With HSE06+D3, we obtain for LaCuOS (P4/nmm) a unit-cell volume (8 atoms) of 128.6 Å³.
With r2SCAN, we obtain for Ba$_2$SrAl$_2$N$_4$ (P-1) a unit-cell volume (18 atoms) of 309.2 Å³.
Calculations on Ti$_2$N$_2$O (Cmc2$_1$) with MACE-MPA-0 (machine-learned potential) yield a unit-cell volume of 337.1 Å³ and a number of atoms in the cell of 20.
Calculations on Ge2ZrHfO6 (Pmm2) with PBEsol yield a unit-cell volume of 136.8 Å³ and a number of atoms in the cell of 10.
With SG4, we obtain for Ga$_2$AlAsTe$_3$ (Cm) a unit-cell volume of 388.4 Å³ and a number of atoms in the cell of 14.
With r2SCAN, we obtain for LuWOs$_2$ (Pm-3m) a unit-cell volume (16 atoms) of 264.2 Å³.
With PBEsol, we obtain for ZrTi$_3$N$_4$ (Cmmm) a unit-cell volume of 159.2 Å³ and a number of atoms in the cell of 16.
With HSE06, we obtain for AgCl3 (R-3m) a unit-cell volume (hexagonal axes, Z = 3) of 332.2 Å³ and a volume per atom of 27.68 Å³.